{"compound": "TlI7", "space_group": "Pba2", "method": "r2SCAN+rVV10", "cell volume [Å³]": 660.5, "number of formula units Z": 2, "volume per atom [Å³]": 41.28}
{"compound": "MgPt4Ni2Pd2", "space_group": "Imm2", "method": "GGA-PBEsol", "cell volume [Å³]": 251.4, "number of formula units Z": 2}